Simulation summary

According to r²SCAN, quasi-harmonic to first order, Nd2Zn6PbGe2 in Amm2 has a mean linear thermal expansion coefficient at 300 K from r2SCAN of 20.7 ppm/°C, a r2SCAN Grüneisen parameter γ at 300 K of 2.33 and an αV BT (300 K, r²SCAN) of 4.73 MPa/K.

At the r²SCAN, quasi-harmonic to first order level, MgIr₂O₄ in Fd-3m shows a mean linear thermal expansion coefficient at 300 K from r2SCAN of 4.3 ppm/°C, an average linear thermal expansion coefficient from 300 to 1000 K calculated with r2SCAN of 5.6 ppm/°C, a r2SCAN Grüneisen parameter γ at 300 K of 0.86 and an αV BT (300 K, r²SCAN) of 2.30 MPa/K.